FeCoRhPt (space group I-4m2) / r2SCAN / absolute value of the spin moment μS at the Fe site (SOC included) 3.32 μB / absolute value of the spin moment μS at the Co site (SOC included) 2.24 μB / absolute value of the spin moment μS at the Rh site (SOC included) 0.82 μB / absolute value of the spin moment μS at the Pt site (SOC included) 0.42 μB / total spin mag. moment incl. SO coupling 6.54 μB per formula unit
CdHg5S2Te4 (space group P3m1) / Stillinger-Weber (force field) / G_Hill 17.21 GPa / Hill Young's modulus EH 46.20 GPa / elastic stiffness constant C11 74.09 GPa / elastic stiffness constant C12 38.15 GPa / elastic stiffness constant C13 34.79 GPa / elastic stiffness constant C33 77.09 GPa
Ni4PdPt (space group F-43m) / r2SCAN / magnetic moment on the nickel atom 0.78 μB / magnetic moment on the palladium atom 0.15 μB / magnetic moment on the platinum atom 0.25 μB
Na2SbAsTe4 (space group P2/m) / r²SCAN+rVV10 / hole effective mass along b 0.29 mₑ / hole effective mass at 6° from the normal to the bc plane 1.1 mₑ / hole effective mass at 6° from the c axis 2.8 mₑ
Cu2Ga2O5 (space group R3m) / SevenNet-l3i5 (machine-learned potential) / lowest zone-centre optic mode frequency (negative when imaginary) 35.34 cm^-1
FrLiCuPo2 (space group I-4m2) / r2SCAN / V/N 33.0 Å³ per atom
Y4Hf3O12 (space group P-1), Al on Hf's site, site 2i at 0.49 0.99 0.75 / r²SCAN with HSE06 band edges (remark: further charges may be stable) / ZPL of the conduction-band-to-defect transition (initial charge state 0) 4.78 eV / relaxation energy E_rel (electron capture, initial charge 0) 1.51 eV / average phonon energy ⟨ħω⟩ for electron trapping at a defect of charge 0 60 meV / lower-bound Huang-Rhys factor for capture of an electron by the defect with charge 0 25.0 / classical barrier for electron capture by multiphonon emission at a center of charge 0 1.77 eV / luminescence peak if a centre of charge 0 captures an electron radiatively 3.27 eV
NaScTi15O32 (space group Pm) / B3LYP / V/N 12.0 Å³ per atom
La2HfO5 (space group C2/c) / r2SCAN / electron effective mass at 5° from the normal to the bc plane 0.56 mₑ / electron m* (∥ b) 0.96 mₑ / electron effective mass along a direction 5° from [001] 1.7 mₑ
1L WSSe (Se side down) on a Pd(111) electrode / r²SCAN+rVV10 / energy per unit area to separate the interface into unrelaxed slabs 1.168 J/m² / interfacial spacing 2.438 Å / contact work function 5.285 eV / vacuum level shift on adding the 2D layer -0.045 eV
ordered MnCoPdGa0.5Al0.5 (space group P-4m2) / r2SCAN / unscreened free-electron (Drude) plasma energy 5.69 eV / energy of the lowest plasmon mode 15.56 eV / solar absorptance of an opaque sample 45 % / fraction of daylight transmitted by a 10-nm-thick film 23 % / hyperbolic bandwidth 0.00 eV / mean ε2 over 800–2500 nm (interband only, no Drude term) 5.9
Sc8PdIn3 (space group P6_3mc) / r2SCAN / electric field gradient Vzz at Pd 5.29 ×10²¹ V/m² / Pd quadrupolar asymmetry parameter ηQ 0.00 / magnitude of CQ(Pd) 84.4 MHz / highest NQR transition frequency for Pd 25.3 MHz / electric field gradient Vzz at In 4.52 ×10²¹ V/m² / In quadrupolar asymmetry parameter ηQ 0.71